{"compound": "C12H8N2NaO8P", "space_group": "P-1", "method": "r2SCAN+rVV10", "conduction-band effective mass at 16° to the b direction [mₑ]": 6.6, "electron effective mass along an axis tilted 20 degrees from [10−1] [mₑ]": 13, "effective mass of conduction electrons along a direction inclined 17° to the reciprocal lattice vector a* [mₑ]": 22}
{"compound": "harmunite (calcium ferrite)", "method": "r2SCAN+U", "electron effective mass along [010] [mₑ]": 0.91, "electron effective mass along [100] [mₑ]": 23}